Calculated properties

Q: What does r²SCAN give for monoclinic Zn₂HfSnN₄ (Pc, #7)?
A: The net moment per formula unit is 0.00 μB.

Q: What does r2SCAN+rVV10 give for trigonal YbMg₂Bi₂ (P3̄m1, #164)?
A: The net moment per formula unit is 0.00 μB.

Q: What does r2SCAN+rVV10 give for monoclinic NaSn₄S₈ (C2/m, #12)?
A: The net moment per formula unit is 0.00 μB.

Task: estimate the GGA-PBEsol result for ilmenite-type ZnGeO3 (R-3).
Answer: net moment per formula unit 0.00 μB